| compound | space group | case | method | remark | result |
|---|---|---|---|---|---|
| CsRbLiInH6 | #156 | +0.8% (0001) biaxial strain | PBEsol | - | softest optical mode frequency at q = 0 (negative if unstable) 43.73 cm^-1; one-third of the trace of the high-frequency dielectric tensor 3.740; static refractive index n(0) averaged over directions 1.934; birefringence Δn (ne − no) 0.078 |
| Ti3B2 | #127 | - | r2SCAN | - | magnetic moment 0.0 Bohr magnetons per atom |
| Mo2Te3Se | P3m1 | electrons | r2SCAN + spin-orbit coupling | The undoped crystal's own electrons and holes change the coefficient by 10 μV/K or more up to 10¹⁸ per cm³ at 600 K and up to 10¹⁹ at 900 K, and the second set's often at heavier doping and lower temperature too. Those values hang on the gap, and on giving electrons and holes the same relaxation time. r2SCAN usually makes a gap too narrow. HSE06 gives these bands a gap of 0.95 eV | maximum power factor per unit relaxation time (PF/τ) for Seebeck magnitudes ≥ 100 μV/K at 300 K 14 ×10¹⁰ W/(m K² s) |
| Ca5ScZn6 | #65 | - | r2SCAN | - | plasma energy 4.40 eV; rms Fermi velocity ⟨v_F²⟩^(1/2) 5.41 ×10⁵ m/s; λ × ρ0 14.7 ×10⁻¹⁶ Ω m²; smallest intraband plasma frequency 4.04 eV; largest principal plasma frequency 4.56 eV; ρλ product along the best axis 13.5 ×10⁻¹⁶ Ω m² |
| Li2FeO3 | C2 | - | r2SCAN+U shifted to the HSE06 gap | - | calculated absorption edge offset above Eg 0.06 eV; threshold energy for direct absorption of 10 per micrometer 2.28 eV; α_dir(589 nm) 0.00 per μm; ideal solar conversion efficiency of a 0.5 micron thick PV cell without phonon-assisted absorption 17.4 % |
| Bi3O2(PO4)2 | #2 | - | r2SCAN | - | ⟨V_Bader⟩(Bi) 17.2 Å3; ⟨V_Bader⟩(P) 2.8 Å3; ⟨V_Bader⟩(O) 13.9 Å3 |
| GdTa0.875Nb0.125O4 | #15 | random solid solution | r2SCAN | - | heat of mixing 0.1 meV/atom; regular-solution coefficient of the mixing energy 0.007 eV per shared site; net spin magnetic moment per atom 0.00 Bohr magnetons per atom; crystallographic density Dx 8.56 g/cm^3; unit-cell volume increase over the Vegard value 0.0 % |
| Sr2YGaCr2O7 | #46 | - | r2SCAN+U | - | electron effective mass 0.57 m_e |
| SnO | Pmn21 | interstitial H | r2SCAN+rVV10 with HSE06 band edges | - | ZPL for capture of a valence-band hole (initial charge state -1) 1.07 eV; lattice relaxation energy for hole capture by the -1 charge state 0.47 eV; mean phonon energy ħω for hole capture at q = -1 39 meV; HR factor S, lower limit (h⁺ capture, charge state -1) 12.0; classical barrier ΔEb for non-radiative hole capture in the -1 charge state 0.19 eV; photoluminescence peak energy for radiative recombination of a valence-band hole with the defect in charge state -1 0.60 eV |
| NiRhPt2 | #65 | - | r2SCAN + spin-orbit coupling | - | magnetic hardness parameter κ 4.73; theoretical maximum energy product 32 kJ/m³; spin contribution to the magnetization 0.40 T |
| BaAl11 | #141 | - | r2SCAN | - | formation enthalpy -0.1 eV per atom |
| Li25Zr12CN23 | #8 | - | HSE06 | - | calculated Eg^SOC 2.49 eV |
| Cs2ZnOs(CN)6 | #225 | 189Os Mössbauer effect | r2SCAN | - | δ(Os) relative to the ¹⁸⁹Ir source 0.09 mm/s; Os quadrupole interaction eQV_zz 0.00 mm/s |
| BaLa3Se4 | #194 | - | r2SCAN+rVV10 | - | magnetic moment 0.0 Bohr magnetons per atom |
| Rb2NaGeBr5 | #36 | - | r2SCAN+rVV10 | - | average Bader charge of Rb 0.84 e; average Bader charge of Na 0.88 e; average Bader charge of Ge 0.99 e; average Bader charge of Br -0.71 e |
| In2VO5 | #33 | (100) slab, O-terminated, with In, O, O and InV beneath | r2SCAN+U | - | surface energy σ 1.2 J/m^2 |
| YAlSi2 | #164 | (10-11) slab, 10.1-Å-thick slab | r2SCAN | - | mean NN distance 2.556 angstrom; slab thickness between the outermost nuclei 9.556 angstrom; smallest interatomic separation 2.365 angstrom |
| amorphous Y56Zr44 oxide | - | - | r2SCAN | a learned potential made the glass | static dielectric constant ε0 21.896 |
| Mn2P5O16 | #13 | - | r2SCAN+U | - | bandgap pressure coefficient αP 9.5 meV/GPa; calculated slope of Eg versus the natural logarithm of volume -0.46 eV; calculated derivative of the smallest direct gap with respect to ln V -0.46 eV; d(log moment)/d(log volume) 0.17; bulk modulus B 49.0 GPa |
| AuCuGa2O4 | #187 | under an applied pressure of 8 GPa | LDA+U | - | cell volume per atom 11 A^3/atom |
| Y3Sc5C2N2S4 | #8 | - | HSE06 | - | formation enthalpy -1.8 eV per atom |
| MnAs3O9 | #20 | - | r2SCAN+U | - | ⟨V_Bader⟩(Mn) 8.4 Å3; ⟨V_Bader⟩(As) 7.8 Å3; ⟨V_Bader⟩(O) 14.4 Å3 |
| Sc4AuInC2 | P-6m2 | - | r2SCAN | - | In-site Vzz -33.5 ×10²¹ V/m²; asymmetry parameter of the electric field gradient at In 0.00; magnitude of the In quadrupole coupling constant 625 MHz; highest In NQR frequency 104 MHz; C-site Vzz 0.61 ×10²¹ V/m²; asymmetry parameter of the electric field gradient at C 0.00 |
| Hf4Mn | #87 | in the Ta4Mn lattice | r2SCAN | - | softest optical mode frequency at q = 0 (negative if unstable) 51.81 cm^-1 |
| InGaN2(110) [wurtzite (10-10)] with a TaVO5(100) overlayer | - | - | r2SCAN+rVV10 with HSE06 band edges | - | hole barrier from the film into the substrate -2.78 eV; electron barrier from the substrate into the film -0.88 eV |
| As2Te2Se | #166 | magnesium at the arsenic position | the study of a defect (r2SCAN+rVV10, against HSE06's band edges) | - | E_form (mid-gap Fermi level, growth conditions favoring the defect) 0.41 eV |
| Fe2Pt2O7 | #15 | - | r2SCAN+U | - | shear modulus 90 GPa; elastic modulus 239 GPa |
| La3Si4 | #71 | - | r2SCAN | - | shear modulus 48.9 GPa; elastic modulus 121 GPa; Poisson's ratio 0.24; crystallographic density Dx 5.23 g/cm^3; bulk modulus B 77.6 GPa; universal anisotropy 0.51 |
| CuMo2O7 | #13 | - | r2SCAN shifted to the HSE06 gap | - | threshold energy for direct absorption of 1 per micrometer 3.70 eV; calculated absorption edge offset above Eg 0.15 eV; threshold energy for direct absorption of 10 per micrometer 3.89 eV; α_dir(589 nm) 0.00 per μm; ideal solar conversion efficiency of a 0.5 micron thick PV cell without phonon-assisted absorption 0.7 % |
| Mg2SO4 | #13 | - | r2SCAN+D3(BJ) | - | orientationally averaged effective hole mass (harmonic average) 0.482 m_e |
| Ca5ZnIn4 | - | (110) film, about 8 Å thick, with Tl for the outermost In | PBEsol | - | density of states N(E) averaged over approximately EF ± 0.2 eV 0.766 states/eV per atom |
| Cs2ZnClI3 | #71 | - | PBEsol | - | aggregate shear-wave velocity VS 1.022 km/s; θD^el 100.8 K |